First-principles data

B2 RuSc (Pm-3m, no. 221) by r2SCAN => rms Fermi velocity 0.71 ×10⁶ m/s, ħω_ln 18 meV, coupling-weighted RMS phonon energy 20 meV, product λ⟨ω²⟩ of electron-phonon coupling strength and mean-square phonon energy 150 meV², λ-weighted median phonon energy 17 meV, ħω_max 38 meV
HfPdGa (P-62c) by PBEsol + spin-orbit coupling => rms Fermi velocity 0.23 ×10⁶ m/s, ħω_ln 9.3 meV, coupling-weighted RMS phonon energy 12 meV, product λ⟨ω²⟩ of electron-phonon coupling strength and mean-square phonon energy 76 meV², λ-weighted median phonon energy 10 meV, ħω_max 30 meV